{"formula": "La2ReRuSi2", "sg": "P-4m2, no. 115", "xc": "r²SCAN", "magnetic moment [μB/formula unit]": 0.00}
{"formula": "Bi15FeV16O64", "sg": "I-4m2, no. 119", "xc": "r²SCAN", "remark": "the magnetic order is undecided", "magnetic moment [μB/formula unit]": 5.00}
{"formula": "RhNi", "sg": "P-6m2, no. 187", "xc": "GGA-PBEsol", "magnetic moment [μB/formula unit]": 1.44}
{"formula": "Ni3MoO6", "sg": "R3, no. 146", "xc": "r2SCAN+U", "magnetic moment [μB/formula unit]": 0.00}
{"formula": "Sillén-type BaBiO2Br", "sg": "Cmcm", "xc": "r²SCAN", "magnetic moment [μB/formula unit]": 0.00}
{"formula": "VPO4·2H2O", "sg": "P21/c, no. 14", "xc": "r2SCAN+U", "remark": "the magnetic order is undecided", "magnetic moment [μB/formula unit]": 2.00}
{"formula": "Zr3Pd12Zn", "sg": "P4/mmm, no. 123", "xc": "r²SCAN", "magnetic moment [μB/formula unit]": 0.00}
{"formula": "Mn2GeSe4", "sg": "I-42m, no. 121", "xc": "r²SCAN", "remark": "not the ground state", "magnetic moment [μB/formula unit]": 10.00}